Calculated properties

| Compound | Space group | System | Functional | Remark | Result |
|---|---|---|---|---|---|
| CsCl-type strontium telluride | - | at a pressure of 1 GPa | GGA-PBEsol | doubtful: the gap is so narrow that the bands may be inverted | directionally averaged hole effective mass (harmonic mean) 0.241 m₀ |
| CsRbCu₂F₈ | I4̄ | - | r²SCAN | - | hole effective mass in the ab plane 39 m₀; hole mass parallel to the c-axis 29 m₀ |
| Ba₃V₂O₈ (barium orthovanadate) | R3̄m | mobile holes (h⁺) | HSE06 + spin-orbit coupling | - | absolute Seebeck coefficient S(T = 600 K) at doping level N = 1e+18 cm⁻³ 806 uV/K; absolute Seebeck coefficient S(T = 600 K) at doping level N = 1e+19 cm⁻³ 607 uV/K; absolute Seebeck coefficient S(T = 600 K) at doping level N = 1e+20 cm⁻³ 410 uV/K; absolute Seebeck coefficient S(T = 600 K) at doping level N = 1e+21 cm⁻³ 220 uV/K |
| Ti5Al2 | C2/m | at 3 GPa | HISS | doubtful: the average over energy may be far from the value at the Fermi level itself, and can even change the other way | density of states within about 0.2 eV of the Fermi energy 0.515 states/eV per atom |
| Rb₂BiSbO₄ | C2 | - | DD-PBE0+SOC | - | calculated VBM–CBM gap 3.83 eV |
| P6/mmm ThIr5(10-10) on P-421m BaTe3(100) | - | - | r2SCAN+rVV10 | - | shortest nearest-neighbour distance across the interface 2.67 angstrom; interface dipole -1.60 eV |
| NaScCl₄ | C2/c | - | r2SCAN+rVV10 | - | calculated minimum direct band gap 4.01 eV |
| ScIr₂Si | Cmcm | - | r²SCAN | - | average volume per atom 15.3 Å³ per atom |
| Na₄Cr₃NpS₈ | R3̄m | - | r²SCAN | - | hole effective mass in the ab plane 18 m₀ |
| Li₈Ce₇Ge₁₀ | Cmmm | - | r²SCAN | - | nearest-neighbour Ge–Ge distance 2.50 angstrom; closest Li–Ge contact distance 2.59 angstrom; nearest-neighbour Li–Li distance 2.60 angstrom; closest Ce–Ge contact distance 3.13 angstrom; closest Li–Ce contact distance 3.14 angstrom |
| Mg₃Ni₄Ga | I4/mmm | - | r²SCAN | - | width of the hyperbolic region 0.00 eV; average interband dielectric loss factor ε″ over the 800–2500 nm band 23 |
| Y₂(CO₃)₃ (yttrium carbonate) | I2₁3 | interstitial Li (Liᵢ), in the growth environment that most promotes this defect | r2SCAN with HSE06 band edges | further charges may be stable | charge-state +1 formation energy (EF at the VB maximum) -3.08 eV; charge-state 0 formation energy (EF at the VB maximum) 2.80 eV |
| MnFeAl₄N₆ | R3m | - | GGA-PBEsol | - | bulk modulus B 207 GPa |
| C₆H₉NO₄ | P2₁2₁2₁ | - | r2SCAN+rVV10 | - | ΔE_hull 221 meV/atom; atomization energy per atom 4.64 eV atom⁻¹; crystal density 1.66 g/cm3 |
| Na₂MnO₃ | C2/m | - | r2SCAN+rVV10 | - | largest atomic magnetic moment 2.53 μ_B; magnetic polarization J 0.00 T; energy gain of the FM state over the most stable alternative spin configuration -24 meV per magnetic atom |
| Nb₂Ni₂Pd | P4/mbm | - | r²SCAN | - | unscreened Drude plasma energy 3.56 eV; smallest eigenvalue of the unscreened plasma frequency tensor 3.06 eV; position of the lowest plasmon resonance 15.48 eV; solar absorptance αs (opaque) 42 %; visible light transmission (VLT) through a 10 nm film 15 %; width of the hyperbolic region 0.00 eV |